Computed values

We ran Boltzmann equation in r²SCAN, with Hf's mass set to 91.2 on SrHfP2 (R-3m) (temperature: 350, mass of: Hf, mass: 91.2) (remark: without scattering by electrons; metallic, and in good metals electrons carry most of the heat; the lattice part leaves out scattering by electrons, so may be too high) and found that its r2SCAN lattice thermal conductivity κ_lat in the b direction at 350 K from the Boltzmann transport equation with one element's mass altered is 9.18 W/mK and its c-axis lattice thermal conductivity at 350 K from the Boltzmann transport equation in r2SCAN with the atomic mass of one element altered is 8.76 W/mK.